First-principles data

C<sub>3</sub>CsN<sub>3</sub>Se<sub>3</sub> (C2/c) by r²SCAN+rVV10 => energy above the convex hull 400 meV atom⁻¹, E<sub>coh</sub> 4.52 eV/atom, calculated density 3.29 g/cm3
F<sub>6</sub>TiV (Fm-3m) by r²SCAN+U => energy above the convex hull 0.0 meV atom⁻¹, calculated density 2.95 g/cm3
CdCl<sub>6</sub>Cs<sub>2</sub>Hg (Fm-3m) by r²SCAN+rVV10 => energy above the convex hull 7 meV atom⁻¹, E<sub>coh</sub> 2.83 eV/atom, calculated density 4.54 g/cm3, formation energy with SOC -1.672 eV/atom
GaHPo (Cm) by r²SCAN+rVV10 => energy above the convex hull 30 meV atom⁻¹, E<sub>coh</sub> 2.74 eV/atom, calculated density 5.65 g/cm3, formation energy with SOC -0.080 eV/atom
BeCd<sub>3</sub>S<sub>4</sub> (I-42m) by r2SCAN meta-GGA => energy above the convex hull 32 meV atom⁻¹, E<sub>coh</sub> 3.23 eV/atom, calculated density 4.47 g/cm3
Ba<sub>2</sub>CuF<sub>14</sub>Mn<sub>2</sub>Zn (C2/c) by r²SCAN+U => energy above the convex hull 23 meV atom⁻¹, calculated density 4.94 g/cm3
Bi<sub>8</sub>O<sub>21</sub>Ti<sub>4</sub> (C2) by r2SCAN meta-GGA => energy above the convex hull 5 meV atom⁻¹, E<sub>coh</sub> 4.95 eV/atom, calculated density 8.29 g/cm3, formation energy with SOC -1.902 eV/atom
CoF<sub>6</sub>SbTl (P3) by r²SCAN+U => energy above the convex hull 82 meV atom⁻¹, calculated density 5.36 g/cm3, formation energy with SOC -2.245 eV/atom